Computed values

compound	space group	system	functional	result
Sc4Ni2PdAu	R-3m	-	r2SCAN	ε_1 at 633 nm -1.6; dielectric loss factor ε″ at 633 nm wavelength 7.9
Zr3Pd2Cu	P4/mmm	-	r2SCAN	density of electronic states at ε_F 1.05 per eV per atom
Sr2ScAlSe5	Cmc21	(100) surface, ending in half a plane of Sr2ScAlSe5 over Sr2ScAlSe5, from the bulk band edges	r2SCAN+rVV10	surface IP 5.2 eV
Cs3PtH5	P4/mbm	-	r2SCAN	atomic volume 23 Å^3/atom
monoclinic Ni2PtS6	C2/m	-	r2SCAN+rVV10	ionization potential (IP) of the isolated layer 6.27 eV; E_vac − E_CBM (monolayer) 5.31 eV; monolayer thickness t (top to bottom atomic plane) 2.52 Å; single-layer strain on separation from the parent crystal -0.2 %; bulk interlayer spacing 5.46 Å; closest atomic contact between neighboring layers 3.58 Å
hexagonal Nb4B2SnS	P-6m2	-	PET-OMat-S (machine-learned potential)	stiffness matrix element C44 132.2 GPa; ν (Hill average) 0.238; aggregate compressional wave velocity V_P 6.317 km s⁻¹; polycrystalline transverse sound velocity 3.702 km s⁻¹; Debye temperature derived from elastic moduli 489.7 K
tetragonal Y2ScAgO	P4/mmm	-	r2SCAN	electric field gradient V_zz at Ag 5.21 ×10²¹ V/m²; (V_xx − V_yy)/V_zz at the Ag site 0.00; electric field gradient V_zz at O -1.01 ×10²¹ V/m²; (V_xx − V_yy)/V_zz at the O site 0.00; unsigned quadrupole coupling constant (QCC) of O 0.625 MHz; maximum oxygen nuclear quadrupole resonance (NQR) frequency 0.188 MHz
tetragonal Fe4IrPdGe2	P-4m2	-	rev-vdW-DF2	density of states N(E) averaged over approximately E_F ± 0.2 eV 0.650 states/eV per atom; degree of spin polarisation around E_F -47.95 %; max. atomic spin moment m_s 2.631 Bohr magnetons